Computed values

PBEsol run on Sc3ZrSb2 (I4/mmm) finished: magnetic moment = 0.00 μB/atom